Calculated properties

Task: estimate the r2SCAN+rVV10 result for triclinic C5H8LiNO4 (space group P1).
Answer: shortest N–H bond length 1.03 Å, shortest C–H bond length 1.09 Å, shortest C–O bond length 1.24 Å and shortest Li–O bond length 1.85 Å

Q: What does r2SCAN+rVV10 give for monoclinic C10H4N4S2 (space group P21/c)?
A: The shortest C–H bond length is 1.08 Å, the shortest C–N bond length is 1.34 Å, the minimum C–C interatomic distance is 1.36 Å and the shortest N–S bond length is 1.61 Å.

Task: estimate the DFT (r2SCAN) result for Sr2Ir4InSb3 (space group P-4m2).
Answer: shortest Ir–Sb bond length 2.58 Å, shortest Ir–In bond length 2.67 Å and shortest Sr–Ir bond length 3.40 Å

Q: What does r2SCAN+rVV10 give for rhombohedral actinium silver uranium sulfide Ac2AgUS6 (space group R3)?
A: The shortest Ag–S bond length is 2.60 Å, the shortest U–S bond length is 2.60 Å and the shortest Ac–S bond length is 2.95 Å.